DFT results

Task: estimate the r2SCAN+rVV10 result for rhombohedral NbCu3Te3Se in R3m, no. 160.
Answer: volume of the conventional unit cell (hexagonal axes, Z = 3) 596.4 Å³ and volume per atom 24.85 Å³

Q: What does LDA give for orthorhombic Al2Ga4ZnMgCa2 in C222, no. 21?
A: The unit cell volume is 382.4 Å³ and the number of formula units Z is 2.

Task: estimate the r2SCAN result for monoclinic Hf2BiYO7 in Cc, no. 9.
Answer: unit-cell volume (88 atoms) 1231 Å³

Q: What does PET-OMAD-S (machine-learned potential) give for tetragonal BiGaPt6 in P4/mmm, no. 123?
A: The cell volume V (Z = 1) is 127.8 Å³ and the volume per atom is 15.97 Å³.

Task: estimate the PBEsol result for tetragonal CoIr2Nb in P4/mmm, no. 123.
Answer: cell volume V (Z = 1) 54.82 Å³

Task: estimate the HSE06 result for 6H-carborundum.
Answer: unit cell volume (Z = 6) 123.4 Å³

Task: estimate the MACE-MPA-0 (machine-learned potential) result for tetragonal Ta8Nb in I4/mmm, no. 139.
Answer: unit cell volume 329.5 Å³, number of formula units Z 2 and volume per atom 18.30 Å³

Q: What does r2SCAN give for CsLa3O5 in Pnma?
A: The volume of the conventional unit cell (36 atoms) is 765.7 Å³ and the volume per atom is 21.27 Å³.